Calculated properties

[DFT (r2SCAN)] CrCu3P12Si8 (space group P1, No. 1): cell volume = 434.9 Å³, number of atoms in the cell = 24
[hybrid DFT (HSE06)] rock-salt SnSe (space group Fm-3m): volume of the conventional unit cell (Z = 4) = 216.3 Å³, volume per atom = 27.03 Å³
[DFT (PBEsol)] ordered PbSe0.5S0.5 (space group P4/mmm, No. 123): volume of the conventional unit cell = 113.5 Å³, number of atoms in the cell = 4, volume per atom = 28.37 Å³
[PET-OMAD-S (machine-learned potential)] barium magnesium fluoride (space group Cmcm, No. 63): unit cell volume = 341.2 Å³, number of atoms in the cell = 24, volume per atom = 14.21 Å³
[hybrid DFT (HSE06)] Al3As2Sb (space group P-3m1, No. 164): cell volume V = 118.5 Å³, number of formula units Z = 1
[LAK] AlCrMn (space group I4mm, No. 107): unit-cell volume = 72.72 Å³, number of formula units Z = 2
[hybrid DFT (HSE06)] La8Sb2Te4SeS (space group C2/m): unit-cell volume = 1031 Å³, number of atoms in the cell = 32, volume per atom = 32.23 Å³
[DFT (r2SCAN)] Fe4Zn (space group Fmmm, No. 69): conventional cell volume (Z = 4) = 241.2 Å³